Simulation summary

| formula | space group | method | Sommerfeld coefficient γ [mJ/(mol K²)] |
|---|---|---|---|
| NbTi2Ge2Si4 | C222 | PBEsol+DMFT | 7.389 |